Computed values

1. hexagonal Y3RhPd2Ga3 (P-62m): r2SCAN meta-GGA volume of the conventional unit cell (9 atoms) 174.7 Å³, volume per atom 19.41 Å³
2. monoclinic ScInAl2O6 (Cm): MACE-MPA-0 (machine-learned potential) volume of the conventional unit cell 237.5 Å³, number of atoms in the cell 20
3. monoclinic Sc2IrNi2Pt (C2/c): HSE06 hybrid DFT volume of the conventional unit cell 362.9 Å³, number of formula units Z 4
4. orthorhombic La3AlSe6 (Cmc21): r2SCAN meta-GGA volume of the conventional unit cell 1186 Å³, number of atoms in the cell 40
5. MgHgS2 (R3m): DFT (PBE) volume of the conventional unit cell (hexagonal axes) 299.4 Å³, number of atoms in the cell 12
6. trigonal Ca3MgFe2O9 (P-3m1): PET-OMat-S (machine-learned potential) volume of the conventional unit cell (15 atoms) 168.5 Å³
7. trigonal InAl3As2P2 (P3m1): GFN1-xTB (tight binding) volume of the conventional unit cell 181.3 Å³, number of formula units Z 1, volume per atom 22.66 Å³
8. monoclinic MnPtSi2 (P21): MACE-MPA-0 (machine-learned potential) volume of the conventional unit cell (8 atoms) 103.8 Å³